Calculated properties

r2SCAN+U gives MgMnTeO<sub>6</sub> in #163 an elastic constant (C11) of 323 GPa, an elastic constant (C12) of 118 GPa, an elastic constant (C13) of 63.9 GPa, an elastic constant (C33) of 168 GPa, an elastic constant (C44) of 59.0 GPa and an elastic constant (C15) of -7.6 GPa.

r²SCAN gives NbPd<sub>2</sub>Pt<sub>3</sub> in #11 an elastic constant (C46) of 1.1 GPa.

r2SCAN+rVV10 predicts that As in #64 has an elastic constant (C44) of 5.0 GPa, an elastic constant (C55) of 46.8 GPa and an elastic constant (C66) of 11.2 GPa.

r²SCAN gives SrScAu2 in Fm-3m (remark: elastically unstable) an elastic constant (C11) of 102 GPa, an elastic constant (C12) of 55.1 GPa and an elastic constant (C44) of -8.4 GPa.

r²SCAN predicts that KGdMo<sub>2</sub>O<sub>8</sub> in #2 has an elastic constant (C11) of 104 GPa, an elastic constant (C12) of 34.0 GPa, an elastic constant (C13) of 30.4 GPa, an elastic constant (C22) of 96.9 GPa, an elastic constant (C23) of 34.3 GPa and an elastic constant (C33) of 75.6 GPa.

r²SCAN predicts that ZrAuSn<sub>2</sub> in #129 has an elastic constant (C11) of 153 GPa, an elastic constant (C12) of 82.4 GPa, an elastic constant (C13) of 78.3 GPa, an elastic constant (C33) of 141 GPa, an elastic constant (C44) of 47.8 GPa and an elastic constant (C66) of 56.9 GPa.

r2SCAN+rVV10 predicts that α-SnS in Pnma has an elastic constant (C44) of 27.4 GPa, an elastic constant (C55) of 23.8 GPa and an elastic constant (C66) of 34.2 GPa.

r2SCAN+rVV10 predicts that C<sub>18</sub>H<sub>20</sub>N<sub>4</sub> in #2 has an elastic constant (C24) of -0.7 GPa, an elastic constant (C25) of -0.7 GPa, an elastic constant (C26) of 0.7 GPa, an elastic constant (C34) of -2.6 GPa, an elastic constant (C35) of 9.0 GPa and an elastic constant (C36) of -4.6 GPa.

r²SCAN gives RuTa2O7F in Cmmm an elastic constant (C44) of 73.7 GPa, an elastic constant (C55) of 69.8 GPa and an elastic constant (C66) of 131 GPa.

r²SCAN predicts that YPtSb in #216 has an elastic constant (C11) of 178 GPa, an elastic constant (C12) of 72.9 GPa and an elastic constant (C44) of 53.2 GPa.

r²SCAN gives LaBS<sub>3</sub> in #11 an elastic constant (C46) of -2.6 GPa.

r2SCAN+U gives Mg1 Mn1 O4 Zn1 in Imma an elastic constant (C44) of 96.2 GPa, an elastic constant (C55) of 108 GPa and an elastic constant (C66) of 54.9 GPa.

r²SCAN gives Sr4Ag3Zn in Pmm2 an elastic constant (C11) of 39.7 GPa, an elastic constant (C12) of 23.8 GPa, an elastic constant (C13) of 21.6 GPa, an elastic constant (C22) of 48.7 GPa, an elastic constant (C23) of 24.1 GPa and an elastic constant (C33) of 35.6 GPa.

In the lab, AgBr (Fm-3m) shows a C11 of 56.3 GPa (bromyrite, single crystal, 299 K), a C12 of 33 GPa (single crystal, 293 K, ultrasonic) and a C44 of 7.25 GPa (single crystal). r²SCAN predicts that rock-salt AgBr has an elastic constant (C11) of 66.4 GPa, an elastic constant (C12) of 35.0 GPa and an elastic constant (C44) of 7.5 GPa.

r²SCAN gives CrMnRhZn in #216 an elastic constant (C11) of 175 GPa, an elastic constant (C12) of 120 GPa and an elastic constant (C44) of 104 GPa.

r²SCAN gives NbRu3 in P63/mmc an elastic constant (C11) of 384 GPa, an elastic constant (C12) of 253 GPa, an elastic constant (C13) of 207 GPa, an elastic constant (C33) of 482 GPa and an elastic constant (C44) of 111 GPa.